Task: estimate the r2SCAN result for scheelite-type BaMoO4 (I41/a) (T/K = 300).
Answer: cubic anharmonicity of the forces at classical thermal amplitudes as a percentage of the harmonic term 15, percentage contribution of four-phonon processes to the scattering of heat-carrying phonons 13 and percentage contribution of tunneling to thermal conductivity 9

Q: What does r2SCAN give for GdCu2O4 (C2/c) (T/K = 600)?
A: The cubic anharmonicity of the forces at classical thermal amplitudes as a percentage of the harmonic term is 24, the percentage contribution of four-phonon processes to the scattering of heat-carrying phonons is 6 and the percentage contribution of tunneling to thermal conductivity is 6.

Q: What does r2SCAN give for BaZn3Sn4O12 (Im-3) (at 600 K)?
A: The cubic anharmonicity of the forces at classical thermal amplitudes as a percentage of the harmonic term is 22, the percentage contribution of four-phonon processes to the scattering of heat-carrying phonons is 14 and the percentage contribution of tunneling to thermal conductivity is 23.

Task: estimate the r2SCAN result for Sr2GeO4 (Fddd) (T/K = 600).
Answer: cubic anharmonicity of the forces at classical thermal amplitudes as a percentage of the harmonic term 24, percentage contribution of four-phonon processes to the scattering of heat-carrying phonons 11 and percentage contribution of tunneling to thermal conductivity 17

Task: estimate the r2SCAN result for LaGaOS2 (Pbcm) (T/K = 600).
Answer: cubic anharmonicity of the forces at classical thermal amplitudes as a percentage of the harmonic term 23, percentage contribution of four-phonon processes to the scattering of heat-carrying phonons 13 and percentage contribution of tunneling to thermal conductivity 21

Task: estimate the r2SCAN result for ZnTeO4 (P2/c) (T/K = 300).
Answer: cubic anharmonicity of the forces at classical thermal amplitudes as a percentage of the harmonic term 13, percentage contribution of four-phonon processes to the scattering of heat-carrying phonons 11 and percentage contribution of tunneling to thermal conductivity 5

Q: What does r2SCAN give for ZnCO3 (Pnma) (at 300 K)?
A: The cubic anharmonicity of the forces at classical thermal amplitudes as a percentage of the harmonic term is 13, the percentage contribution of four-phonon processes to the scattering of heat-carrying phonons is 8 and the percentage contribution of tunneling to thermal conductivity is 14.

Q: What does r2SCAN give for LiSmP4O12 (C2/c) (T/K = 300)?
A: The cubic anharmonicity of the forces at classical thermal amplitudes as a percentage of the harmonic term is 13, the percentage contribution of four-phonon processes to the scattering of heat-carrying phonons is 14 and the percentage contribution of tunneling to thermal conductivity is 11.

Q: What does r2SCAN give for Mn3Pd5 (Cmmm) (T/K = 300)?
A: The cubic anharmonicity of the forces at classical thermal amplitudes as a percentage of the harmonic term is 18, the percentage contribution of four-phonon processes to the scattering of heat-carrying phonons is 8 and the percentage contribution of tunneling to thermal conductivity is 5.

Task: estimate the r2SCAN+U result for Sr3AcMn2O8 (Amm2) (at 600 K).
Answer: cubic anharmonicity of the forces at classical thermal amplitudes as a percentage of the harmonic term 20, percentage contribution of four-phonon processes to the scattering of heat-carrying phonons 10 and percentage contribution of tunneling to thermal conductivity 24

Task: estimate the r2SCAN result for CuMg2AlSe4 (I-42m) (at 600 K).
Answer: cubic anharmonicity of the forces at classical thermal amplitudes as a percentage of the harmonic term 30, percentage contribution of four-phonon processes to the scattering of heat-carrying phonons 28 and percentage contribution of tunneling to thermal conductivity 8

Task: estimate the r2SCAN+rVV10 result for InSiSe3 (P-31m) (T/K = 600).
Answer: cubic anharmonicity of the forces at classical thermal amplitudes as a percentage of the harmonic term 23, percentage contribution of four-phonon processes to the scattering of heat-carrying phonons 11 and percentage contribution of tunneling to thermal conductivity 10

Q: What does r2SCAN give for Ba3MgRh2O9 (P63/mmc) (at 600 K)?
A: The cubic anharmonicity of the forces at classical thermal amplitudes as a percentage of the harmonic term is 23, the percentage contribution of four-phonon processes to the scattering of heat-carrying phonons is 13 and the percentage contribution of tunneling to thermal conductivity is 20.

Q: What does r2SCAN give for BeSnAsP (Cc) (T/K = 600)?
A: The cubic anharmonicity of the forces at classical thermal amplitudes as a percentage of the harmonic term is 23, the percentage contribution of four-phonon processes to the scattering of heat-carrying phonons is 12 and the percentage contribution of tunneling to thermal conductivity is 1.

Q: What does r2SCAN+rVV10 give for MnPSe4 (C2/m) (T/K = 300)?
A: The cubic anharmonicity of the forces at classical thermal amplitudes as a percentage of the harmonic term is 17, the percentage contribution of four-phonon processes to the scattering of heat-carrying phonons is 4 and the percentage contribution of tunneling to thermal conductivity is 1.

Task: estimate the r2SCAN result for CuCrHfS4 (Cm) (at 300 K).
Answer: cubic anharmonicity of the forces at classical thermal amplitudes as a percentage of the harmonic term 19, percentage contribution of four-phonon processes to the scattering of heat-carrying phonons 10 and percentage contribution of tunneling to thermal conductivity 3

Q: What does r2SCAN+rVV10 give for Sr3SbN (P63/mmc) (T/K = 600)?
A: The cubic anharmonicity of the forces at classical thermal amplitudes as a percentage of the harmonic term is 21, the percentage contribution of four-phonon processes to the scattering of heat-carrying phonons is 22 and the percentage contribution of tunneling to thermal conductivity is 12.

Task: estimate the r2SCAN+rVV10 result for ordered ZnTe0.5Se0.5 (P3m1) (T/K = 300).
Answer: cubic anharmonicity of the forces at classical thermal amplitudes as a percentage of the harmonic term 22, percentage contribution of four-phonon processes to the scattering of heat-carrying phonons 18 and percentage contribution of tunneling to thermal conductivity 0.00

Q: What does r2SCAN give for BaAl4S7 (Pmn21) (at 600 K)?
A: The cubic anharmonicity of the forces at classical thermal amplitudes as a percentage of the harmonic term is 24, the percentage contribution of four-phonon processes to the scattering of heat-carrying phonons is 23 and the percentage contribution of tunneling to thermal conductivity is 45.

Task: estimate the r2SCAN+rVV10 result for KBiGeS4 (P21/c) (T/K = 300).
Answer: cubic anharmonicity of the forces at classical thermal amplitudes as a percentage of the harmonic term 19, percentage contribution of four-phonon processes to the scattering of heat-carrying phonons 15 and percentage contribution of tunneling to thermal conductivity 41

Q: What does r2SCAN give for BiCu2O2(PO4) (Pnma) (T/K = 300)?
A: The cubic anharmonicity of the forces at classical thermal amplitudes as a percentage of the harmonic term is 15, the percentage contribution of four-phonon processes to the scattering of heat-carrying phonons is 15 and the percentage contribution of tunneling to thermal conductivity is 15.

Q: What does r2SCAN give for Mn3Sn2 (Pnma) (T/K = 600)?
A: The cubic anharmonicity of the forces at classical thermal amplitudes as a percentage of the harmonic term is 26, the percentage contribution of four-phonon processes to the scattering of heat-carrying phonons is 9 and the percentage contribution of tunneling to thermal conductivity is 21.

Q: What does r2SCAN give for CaGeWO6 (P-31c) (T/K = 600)?
A: The cubic anharmonicity of the forces at classical thermal amplitudes as a percentage of the harmonic term is 20, the percentage contribution of four-phonon processes to the scattering of heat-carrying phonons is 10 and the percentage contribution of tunneling to thermal conductivity is 22.

Task: estimate the r2SCAN+U result for columbite-type NiV2O6 (Pbcn) (T/K = 300).
Answer: cubic anharmonicity of the forces at classical thermal amplitudes as a percentage of the harmonic term 14, percentage contribution of four-phonon processes to the scattering of heat-carrying phonons 5 and percentage contribution of tunneling to thermal conductivity 12